Computed values

monoclinic potassium chromium plutonium oxide (K2CrPu3O12) (space group Cm, monoclinic) | r2SCAN+U | cell volume 617.0 Å³ | number of atoms in the cell 36
triclinic Mn2Si4O11 (space group P-1, triclinic) | r2SCAN+U | cell volume (34 atoms) 392.0 Å³ | volume per atom 11.53 Å³
rhombohedral cadmium indium aluminum oxide (CdInAlO4) (space group R3m, rhombohedral) | PBE+D4+U | cell volume (hexagonal axes, Z = 3) 260.8 Å³
MgTiO3 (space group Cmcm) | LDA | cell volume (Z = 4) 186.6 Å³
rhombohedral aluminum iridium chloride (AlIrCl6) (space group R3, rhombohedral) | r2SCAN+rVV10 | cell volume (hexagonal axes) 527.0 Å³ | number of formula units Z 3
tetragonal sodium aluminum fluoride (Na5Al3F14) (space group P4/mnc, tetragonal) | r2SCAN-L | cell volume (Z = 2) 501.2 Å³
rhombohedral tricalcium tungstate (space group R-3, rhombohedral) | r2SCAN | cell volume (hexagonal axes, 60 atoms) 832.2 Å³ | volume per atom 13.87 Å³
Fe3CoAs8 (space group P2/m) | r2SCAN | cell volume (Z = 1) 183.0 Å³ | volume per atom 15.25 Å³
orthorhombic dicobalt germanide (space group Pnma, orthorhombic) | PBEsol | cell volume (Z = 4) 133.0 Å³
AuPt3 (space group Pmmm) | PBEsol | cell volume 61.98 Å³ | number of atoms in the cell 4
CdHfF6 (space group P4/mmm) | SevenNet-0+D3(BJ) (machine-learned potential) | cell volume (8 atoms) 167.4 Å³
cubic perovskite cesium magnesium chloride | r2SCAN | cell volume 131.0 Å³ | number of atoms in the cell 5
cubic chromium tin silicide (Cr12Sn3Si) (space group Fm-3, cubic) | r2SCAN | cell volume 828.3 Å³ | number of formula units Z 4
monoclinic magnesium germanium phosphide (space group Cm, monoclinic) | r2SCAN | cell volume 179.7 Å³ | number of formula units Z 2
Nb4As3P (space group C2) | PBE | cell volume 276.3 Å³ | number of atoms in the cell 16
cubic vacancy-ordered double perovskite rubidium hexaiodostannate | revPBE | cell volume (Z = 4) 1887 Å³